Calculated properties

r2SCAN run on Rb4Li2Pr4Bi5 intermetallic [P-3m1] (remark: 4f moments left out) finished: magnetic moment = 0.04 μB per atom
r2SCAN run on PdBe5 intermetallic [P6_3mc] finished: magnetic moment = 0.00 μB per atom
r2SCAN run on Hf2SnC [R-3m] finished: magnetic moment = 0.00 μB per atom
r2SCAN run on Pa9Sc intermetallic [P4/nmm] finished: magnetic moment = 0.00 μB per atom
r2SCAN run on lutetium oxycarbonate [Cmcm] finished: magnetic moment = 0.00 μB per atom
PBE run on calcium iron niobium oxide (Ca2FeNbO6) [P4/mmm] finished: magnetic moment = 0.37 μB per atom
AM05 run on lutetium nickel antimonide (LuNiSb) [F-43m], in the TiNiSb lattice finished: magnetic moment = 0.00 μB per atom
r2SCAN run on lutetium platinum silicide (LuPtSi) [I4_1md] finished: magnetic moment = 0.00 μB per atom
r2SCAN run on V2Co3Si [P63/mmc] finished: magnetic moment = 0.00 μB per atom
r2SCAN run on nickel palladium telluride (NiPd2Te2) [P-4m2] finished: magnetic moment = 0.00 μB per atom
PBEsol run on BaSb4Te3 [P4/mmm] finished: magnetic moment = 0.00 μB per atom
HSE06 run on KFePdF6 [Pmma] finished: magnetic moment = 0.00 μB per atom
r2SCAN run on C14 Laves phase Ag2K finished: magnetic moment = 0.00 μB per atom
r²SCAN+rVV10 run on Mn3Cu4Be2Bi intermetallic [P4/nmm] finished: magnetic moment = 0.33 μB per atom
HSE06 run on K4RhO5 [I4] finished: magnetic moment = 0.00 μB per atom
r²SCAN+rVV10 run on lead bromide iodide [Pnma] finished: magnetic moment = 0.00 μB per atom
r2SCAN run on MnSb2Te4 [R-3m] finished: magnetic moment = 0.00 μB per atom
r2SCAN run on cesium nickel aluminum oxide (Cs4NiAl3O8) [P-4] finished: magnetic moment = 0.00 μB per atom
r2SCAN run on Mn2Ni4InSn intermetallic [P4/mmm] finished: magnetic moment = 1.15 μB per atom
r²SCAN+rVV10 run on MoNbO5Cl [Cm] finished: magnetic moment = 0.00 μB per atom
r2SCAN run on CaMnF4 [I41/amd] finished: magnetic moment = 0.00 μB per atom
r²SCAN+rVV10 run on Tl4BaTe3 [P4/ncc] finished: magnetic moment = 0.00 μB per atom
r2SCAN run on SrAu2Ga5 intermetallic [P4mm] finished: magnetic moment = 0.00 μB per atom
PBE run on gadolinium aluminate [R-3c] finished: magnetic moment = 0.00 μB per atom
r²SCAN+rVV10 run on CsCeAuSe3 [Cmcm] finished: magnetic moment = 0.00 μB per atom
r²SCAN+rVV10 run on ZnZrNI3 [Pmmn] finished: magnetic moment = 0.00 μB per atom
HSE06+D3 run on SnGeI4 [Pm] finished: magnetic moment = 0.00 μB per atom
r2SCAN run on IrPS [Pmn21] finished: magnetic moment = 0.00 μB per atom
r²SCAN+rVV10 run on CeNH [R-3m] finished: magnetic moment = 0.00 μB per atom
r2SCAN run on strontium titanium niobium oxide (Sr2TiNbO6) [I4/m] finished: magnetic moment = 0.00 μB per atom
r²SCAN+rVV10 run on cesium sodium yttrium chloride (CsNa2YCl6) [Pc] finished: magnetic moment = 0.00 μB per atom
r²SCAN+rVV10 run on NbC10F5 [Cmmm] finished: magnetic moment = 0.00 μB per atom